DFT results

Q: What does DFT (r2SCAN) give for ScAl53N54 (R3)?
A: The net moment is 0.00 μB/formula unit.

Task: estimate the HSE06+D3 result for SrAg₂SnSe₄ (I222, No. 23).
Answer: net moment 0.00 μB/formula unit

Q: What does DFT (r2SCAN) give for CrC (Fm3̄m, No. 225) (remark: other calculations of this phase find no net moment)?
A: The net moment is 1.88 μB/formula unit.

Task: estimate the SCAN result for Be₃B₁₄ (R3m, No. 160) (remark: the magnetic order is undecided).
Answer: net moment 0.50 μB/formula unit

Task: estimate the DFT (r2SCAN) result for Ta₂Re (P3̄m1, No. 164).
Answer: net moment 0.00 μB/formula unit

Q: What does r²SCAN+rVV10 give for Mg3MnO4 (Pm-3m)?
A: The net moment is 0.00 μB/formula unit.

Q: What does rev-vdW-DF2 give for ScIn₂Te₄ (R3̄m, No. 166)?
A: The net moment is 0.00 μB/formula unit.

Task: estimate the DFT (r2SCAN) result for Co₃PtCu₅ (Fmm2, No. 42) (remark: another spin order may be lower).
Answer: net moment 5.98 μB/formula unit

Task: estimate the DFT (r2SCAN) result for Ta₂W₂Co₂PbSn (I4/mmm, No. 139).
Answer: net moment 0.00 μB/formula unit

Task: estimate the r²SCAN+U result for Ba₂BiCoO₅ (I4/mmm, No. 139).
Answer: net moment 0.00 μB/formula unit

Q: What does DFT (r2SCAN) give for Sr₂MnOsO₆ (I4̄, No. 82) (remark: the magnetic order is undecided)?
A: The net moment is 4.0 μB/formula unit.

Q: What does DFT (r2SCAN) give for BaFeCoP₂O₈ (R3, No. 146) (remark: another spin order may be lower)?
A: The net moment is 7.00 μB/formula unit.